We ran r2SCAN on Ce2BaSnO6 in R3 and found that its unit cell volume (hexagonal axes, Z = 3) is 519.9 Å³.
We ran LDA on KNaSe in P4/nmm and found that its cell volume (Z = 2) is 175.9 Å³.